At the r2SCAN meta-GGA level, SrPtGeSi [Cmcm] shows an ε1 at 633 nm of -1.2 and an ε2 at 633 nm of 10.
According to r2SCAN meta-GGA, BaPd4As3 [P4/mmm] has an ε1 at 633 nm of -9.3 and an ε2 at 633 nm of 13.
According to r2SCAN meta-GGA, Mg2TiZn6 [P6/mmm] has an ε1 at 633 nm of -9.7 and an ε2 at 633 nm of 26.
According to r2SCAN meta-GGA, Hf3Ga3Al [Cmcm] has an ε1 at 633 nm of 3.8 and an ε2 at 633 nm of 19.